With r2SCAN+rVV10, we obtain for tetragonal SrGa₄(112)/cation-ordered rock-salt Li₃NbO₄(110) (remark: this method failed a lab check: work of separation) a work of separation of 0.70 J/m².
Calculations on I-4 ZnAl2Se4(001) on Fd-3m Si(100), fit 2 with r2SCAN+rVV10 yield a work of separation of 0.543 J/m², a shortest distance across of 2.37 Å and an interface dipole of 0.121 eV.
With r2SCAN+rVV10, we obtain for tetragonal CdZnTe₂(100) [zincblende (110)]/SiC(110) (F4̄3m) a work of separation of 1.16 J/m², a shortest distance across of 2.05 Å and an interface dipole of -0.373 eV.
With r2SCAN+rVV10, we obtain for tetragonal ZnSnAs₂(110)/tetragonal AgInS₂(110) a work of separation of 1.35 J/m², a shortest distance across of 2.40 Å and an interface dipole of -0.30 eV.
Calculations on trigonal HfTe₂(0001)/tetragonal TeO₂(110) with r2SCAN+rVV10 (remark: this method failed a lab check: work of separation) yield a work of separation of 0.21 J/m².
With r2SCAN+rVV10, we obtain for hexagonal NbSi₂(101̄1)/cubic LaN(100) (remark: this method failed a lab check: work of separation) a work of separation of 1.91 J/m².
Calculations on pyrite-type CuS₂(110)/tetragonal SnO₂(100) with r2SCAN+rVV10 (remark: this method failed a lab check: work of separation) yield a work of separation of 0.740 J/m².
With r2SCAN+rVV10, we obtain for L21 Co₂FeAl(110)/orthorhombic SrSnO₃(001), coincidence cell 2 (remark: this method failed a lab check: work of separation) a work of separation of 2.32 J/m².
With r2SCAN+rVV10, we obtain for monoclinic Ba₂ZnO₃(010)/cubic InP(110) a work of separation of 0.572 J/m², a shortest distance across of 2.07 Å and an interface dipole of -2.21 eV.
Calculations on I4/mmm TiAl3(001) on P-1 CaGe2O5(010) with r2SCAN+rVV10 (remark: this method failed a lab check: work of separation) yield a work of separation of 1.70 J/m².
With r2SCAN+rVV10, we obtain for I4/mmm TaNi2(110) on P63/mmc Zr2InN(0001) a work of separation of 4.46 J/m², a shortest distance across of 2.63 Å and a contact potential of 0.31 eV.
Calculations on SiO₂(001) (I4̄2d)/orthorhombic Ca₂Sn(100) with r2SCAN+rVV10 yield a work of separation of 1.06 J/m², a shortest distance across of 2.23 Å and an interface dipole of 0.72 eV.